r2SCAN run on triclinic In(SeO3)(OH) (P-1, no. 2) finished: single-axis rms displacement u_rms (In, 298 K) = 0.091 Å, single-axis rms displacement u_rms (H, 298 K) = 0.212 Å, single-axis rms displacement u_rms (Se, 298 K) = 0.094 Å, single-axis rms displacement u_rms (O, 298 K) = 0.119 Å
r²SCAN with spin–orbit coupling run on orthorhombic Sr3Rh8B6 (Fmmm, no. 69) (remark: The undoped crystal's own electrons and holes change the coefficient by 10 μV/K or more up to 10²¹ per cm³ at 300 K, up to 10²¹ at 600 K and up to 10²¹ at 900 K, and the second set's often at heavier doping and lower temperature too. Those values, of which some even have their sign reversed, hang on the overlap, and on giving electrons and holes the same relaxation time. r2SCAN can close a real gap. HSE06 gives these bands no gap) finished: intrinsic Seebeck coefficient at 300 K = 2 μV/K, intrinsic Seebeck coefficient at 600 K = 2 μV/K, intrinsic Seebeck coefficient at 900 K = 2 μV/K
r2SCAN run on ErAsTe (Pnma), at 600 K finished: wavenumber below which modes carry 50% of the heat in a polycrystal with 100 nm grains = 60 cm-1, wavenumber below which modes carry 90% of the heat in a polycrystal with 100 nm grains = 118 cm-1
r²SCAN+rVV10 with HSE06 band edges run on orthorhombic La2MgZnTe5 (Cmc2_1, no. 36), Mn_Mg finished: no. of unpaired electrons for defect charge 0 = 5